Computed values

## CeAm2O4 (Pbam)
r²SCAN+U results
unit cell volume: 224.8 Å³
number of formula units Z: 2
volume per atom: 16.06 Å³

## PdSb2O6 (P-31m)
r2SCAN results
unit cell volume: 110.7 Å³
number of formula units Z: 1

## Ga2CO (P3m1)
PBE results
unit cell volume (4 atoms): 51.31 Å³

## InScAl3Sb5 (Imm2)
r²SCAN+SOC results
unit cell volume (Z = 2): 636.0 Å³

## GeSi7 (P3m1)
PET-OMAD-S (machine-learned potential) results
unit cell volume: 162.5 Å³
number of atoms in the cell: 8

## indium antimonate (InSbO4) (P21/c)
PBE results
unit cell volume: 152.9 Å³
number of atoms in the cell: 12

## MgAg2SiS2Se2 (C2)
PBEsol results
unit cell volume: 363.4 Å³
number of formula units Z: 2

## Gd4O4SeS (C2/m)
r2SCAN results
unit cell volume: 352.2 Å³
number of atoms in the cell: 20